First-principles data

compound & space group & system & lab value & method & remark & result \\
\hline
Ca2ScTaO6 & P4/mmm & - & - & GGA-PBEsol & - & compression modulus 168 GPa \\
InAg$_{8}$ (301) & I4/mmm, no. 139 & InAg8 termination above InAg8 & - & r²SCAN & - & direction-averaged surface stress (tensile positive) 1.3 N/m \\
Sr2ZnBiSb & Cmc21 & at 600 K & - & r2SCAN+rVV10 & - & median phonon mean free path for heat conduction 8.2 nm; median velocity of the phonons responsible for heat conduction 1.5 km s⁻¹; median τ$_{ph}$ (heat carriers) 5.0 ps \\
NaCuF3 & P21/c & (010) surface, ending in F over F and Na & - & r²SCAN & - & E$_{surf}$ 0.54 J m⁻² \\
ordered Cs$_{0.5}$Rb$_{0.5}$LiHgS$_{2}$ & Cmm2, no. 35 & - & - & PBEsol+SOC & doubtful: it includes the strain energy of another functional's geometry & E$_{f}$ -0.91 eV atom⁻¹ \\
Ga$_{2}$Mg$_{2}$S$_{5}$ & P$\bar{3}$m1, no. 164 & - & - & optB88-vdW & - & E$_{f}$ -1.22 eV atom⁻¹ \\
CoMn$_{3}$V$_{2}$Si$_{2}$ & R3m, no. 160 & - & - & optB88-vdW & - & cell volume per atom 11.2 Å3/atom \\
Bi2GeO5 & Cmc21 & - & Bi2GeO5 (orthorhombic, Cmc21): optical gap = 3.35 eV (powder, nanostructure, from absorption edge near 370 nm, nanosheet microflowers, UV-vis diffuse reflectance) & GGA-PBEsol & - & computed band gap E$_{g}$ 2.29 eV \\
AgMg$_{2}$N & Cmcm, no. 63 & - & - & r²SCAN & - & real permittivity ε′ at 633 nm 1.5; optical dielectric constant (imaginary part, 633 nm) 13 \\
largely disordered Zr$_{3}$Ni–amorphous HfO$_{2}$ interface, with 2 interfacial O atoms per nm² & - & - & - & r2SCAN with HSE06 band edges & a learned potential made the glass; doubtful & hole Schottky barrier 4.501 eV \\
Cr$_{2}$ScRbO$_{8}$ & Pnma, no. 62 & - & - & r²SCAN & - & effective electron mass in the b direction 2.7 m₀; effective electron mass in the c direction 3.2 m₀ \\
Mo$_{2}$AlRbO$_{8}$ & P$\bar{3}$m1, no. 164 & - & - & r2SCAN + SOC & - & magnitude of the valence-band spin splitting 0.00 meV; VB spin-splitting coefficient α 0.00 eV Å; spin-splitting energy ΔE (CB) 0.00 meV; conduction band spin splitting parameter α$_{c}$ 0.00 eV Å \\
BiBaPO$_{6}$ & P312, no. 149 & - & - & HSE & - & computed band gap E$_{g}$ 2.94 eV \\
CoAl4 & R-3m & - & - & DFT-LDA & - & net magnetic moment μ 0.08 Bohr magnetons per atom \\
Ba2NbVS6 & C2/m & - & - & r²SCAN & - & energy above hull (E$_{hull}$) 34 meV/atom; cohesive energy (E$_{coh}$) 4.98 eV atom⁻¹; D$_{calc}$ 4.39 g cm⁻³ \\
PbMg$_{2}$SiSb$_{4}$ & I$\bar{4}$, no. 82 & - & - & r²SCAN & - & conduction-band effective mass 0.28 m₀ \\
BaAsS3 & P21/c & - & - & r2SCAN+rVV10 shifted to the HSE06 gap & - & direct absorption onset at α = 1 μm⁻¹ 3.35 eV; computed optical absorption onset relative to E$_{g}$ 0.09 eV; direct absorption onset at α = 10 μm⁻¹ 3.40 eV; α at 589 nm (direct transitions only) 0.00 per μm; η$_{max}$ of an ideal 0.5 μm thick solar cell (direct transitions only) 1.9 % \\
Ni$_{8}$As$_{2}$P & C2/m, no. 12 & - & - & AM05 & - & DOS within ~0.4 eV of E$_{F}$ 0.575 states/eV per atom \\
W2CrCu3 & Pma2 & - & - & r²SCAN & - & cell volume per atom 13.4 Å3/atom \\
Zn$_{2}$CuGe & P6$_{3}$/mmc, no. 194 & at the lattice parameters of IrZn$_{2}$Ge & - & r²SCAN & - & mean distance to the closest neighbouring atom 2.520 Å; average of the 11 shortest interatomic distances from the Cu site 2.673 Å \\
Ga$_{5}$Zr$_{3}$ & Cmcm, no. 63 & - & - & r²SCAN & - & transition temperature T$_{c}$ calculated with μ* set to 0.10 0.16 K; transition temperature T$_{c}$ calculated with μ* set to 0.16 0.00 K \\
ilmenite-type SnMnO$_{3}$ (10$\bar{1}$4) & - & O termination above 2 O & - & r2SCAN+U & - & direction-averaged surface stress (tensile positive) 2.2 N/m \\
Co$_{3}$Si & Pm$\bar{3}$m, no. 221 & +1.5% equibiaxial strain in (111), other strain components zero & - & GGA-PBEsol & - & lowest optical-branch frequency at the BZ center (negative for an imaginary mode) 180.5 1/cm \\
Ni$_{7}$Ge & Fm$\bar{3}$m, no. 225 & (001) plane strained biaxially by +2.4% & - & GGA-PBEsol & - & cell volume per atom 10.8 Å3/atom \\
CoFe & P$\bar{3}$m1, no. 164 & - & CoFe (phase not stated): saturation magnetisation = 2.4 T (298 K) & r²SCAN & - & magnetization 2.41 T; spin polarisation at the Fermi level -35 % \\
La2Ni2Zn & Immm & - & - & r²SCAN & - & imaginary dielectric function ε$_{2}$ (interband only) at 3 eV 15; imaginary dielectric function ε$_{2}$ (interband only) at 5 eV 4.9 \\
SnInV$_{6}$ & Pm$\bar{3}$, no. 200 & - & - & r²SCAN & - & N(E$_{F}$) with SOC 0.86 per eV per atom \\
pyrite-type RuS$_{2}$ & Pa$\bar{3}$, no. 205 & N$_{\mathrm{S}}$, in the growth regime where the defect forms most readily & - & r2SCAN with HSE06 band edges & - & formation energy (E$_{F}$ = E$_{g}$/2) 3.17 eV \\
RuTa$_{2}$ (101) & I4/mmm, no. 139 & half a plane of Ru termination above Ta & - & r²SCAN & - & E$_{surf}$ 3.00 J m⁻² \\
Cs2LiBiCl6 & Fm-3m & - & - & r2SCAN+rVV10 & - & electron DOS effective mass 2.7 m₀; electron effective density of states (Nc) at 300 K 1.1e+20 cm⁻³; ΔE to next CB 0.00 eV; m$_{h}$ 1.6 m₀; m*$_{DOS}$,h 6.2 m₀; 300 K effective density of valence-band states N$_{V}$ 3.9e+20 cm⁻³ \\
KLi2P & Pmmn & - & - & HSE & - & cell volume per atom 21.6 Å3/atom \\
Cs2TaBr2Cl4 & I4/mmm & - & - & r2SCAN+rVV10 & - & mean energy of the filled chlorine 3p states measured from the valence band edge -4.67 eV \\